Simulation summary

Q: What does r²SCAN give for the potassium lithium iron sulfide KLiFeS2 (space group Cm)?
A: The total magnetic moment per formula unit is 0.00 μB.

Q: What does r²SCAN give for Gd2MgB4O10 (space group P21/c)?
A: The total magnetic moment per formula unit is 0.00 μB.

Q: What does HSEsol give for the strontium ruthenium iron oxide Sr2RuFeO6 (space group P4/mmm) (remark: other calculations of this phase find no net moment)?
A: The total magnetic moment per formula unit is 7.50 μB.

Task: estimate the optB86b-vdW result for rhombohedral AgSbTe2.
Answer: total magnetic moment per formula unit 0.00 μB

Q: What does r²SCAN give for intermetallic LaFe4Al8 (space group P1)?
A: The total magnetic moment per formula unit is 8.35 μB.

Q: What does r²SCAN give for the calcium palladium fluoride Ca2PdF6 (space group P42/mnm)?
A: The total magnetic moment per formula unit is 0.00 μB.

Q: What does r²SCAN give for the thorium gallium sulfide Th3Ga2S2 (space group Immm)?
A: The total magnetic moment per formula unit is 0.00 μB.

Task: estimate the r²SCAN result for intermetallic HfIr (space group I-43m).
Answer: total magnetic moment per formula unit 0.00 μB

Q: What does r²SCAN give for Fe2GeSi (space group P21)?
A: The total magnetic moment per formula unit is 0.00 μB.

Q: What does r²SCAN give for ThScSn (space group I4/mmm) (remark: the magnetic order is undecided)?
A: The total magnetic moment per formula unit is 0.00 μB.

Task: estimate the MS0 result for the calcium palladium manganese germanide CaPdMnGe2 (space group I-4m2) (remark: other calculations of this phase find no net moment).
Answer: total magnetic moment per formula unit 3.66 μB

Q: What does r²SCAN give for intermetallic TiAlCu3 (space group R3m)?
A: The total magnetic moment per formula unit is 0.48 μB.

Q: What does r²SCAN give for ZnScO2 (space group R3m)?
A: The total magnetic moment per formula unit is 0.00 μB.

Q: What does r²SCAN give for Mn3NiAs4 (space group P2/m)?
A: The total magnetic moment per formula unit is 9.66 μB.

Q: What does r2SCAN+U+rVV10 give for MnFeCl5 (space group C2/c)?
A: The total magnetic moment per formula unit is 0.00 μB.

Q: What does GGA-PBEsol give for the thorium magnesium aluminum silicide ThMgAl44Si14 (space group P4/m)?
A: The total magnetic moment per formula unit is 0.00 μB.

Q: What does TM give for the iron nickel platinum nitride Fe6NiPtN2 (space group Fm-3m) (remark: another spin order may be lower)?
A: The total magnetic moment per formula unit is 16.37 μB.

Q: What does r2SCAN+rVV10 give for TaI2Cl2 (space group Immm)?
A: The total magnetic moment per formula unit is 0.00 μB.

Q: What does r²SCAN give for intermetallic MnIr8 (space group I4/mmm)?
A: The total magnetic moment per formula unit is 1.22 μB.

Task: estimate the r2SCAN+rVV10 result for Ba3O2Te (space group I4/mmm).
Answer: total magnetic moment per formula unit 0.00 μB

Task: estimate the r²SCAN result for the barium cobalt silicide BaCo2Si2 (space group I4/mmm).
Answer: total magnetic moment per formula unit 0.00 μB

Q: What does rMS-RPBEl give for PuAs (space group Fm-3m) (remark: other calculations of this phase find no net moment)?
A: The total magnetic moment per formula unit is 4.99 μB.

Q: What does DFT-LDA give for B2 FeRh (space group Pm-3m)?
A: The total magnetic moment per formula unit is 4.05 μB.

Q: What does r²SCAN give for HfTiRu2 (space group P4/mmm)?
A: The total magnetic moment per formula unit is 0.00 μB.

Q: What does GGA-PBE give for the lanthanum rhenium silicide LaRe4Si2 (space group Cmmm)?
A: The total magnetic moment per formula unit is 0.00 μB.

Task: estimate the r²SCAN result for intermetallic FeCoGa (space group P-3m1).
Answer: total magnetic moment per formula unit 3.92 μB

Task: estimate the r²SCAN result for Ca8Mg7Ge9O32 (space group P1).
Answer: total magnetic moment per formula unit 0.00 μB

Task: estimate the TASK result for Mo5Fe3 (space group Cmmm) (remark: another spin order may be lower).
Answer: total magnetic moment per formula unit 6.98 μB

Task: estimate the r²SCAN result for intermetallic Mg15V (space group P-6m2).
Answer: total magnetic moment per formula unit 0.00 μB

Task: estimate the HSE result for intermetallic Y3Co7Ru2 (space group R-3m) (remark: another spin order may be lower).
Answer: total magnetic moment per formula unit 15.78 μB

Q: What does r²SCAN give for the molybdenum arsenide MoAs2 (space group C2/m)?
A: The total magnetic moment per formula unit is 0.00 μB.

Task: estimate the r²SCAN result for ZrTiCr2Ge2 (space group P21/m).
Answer: total magnetic moment per formula unit 0.00 μB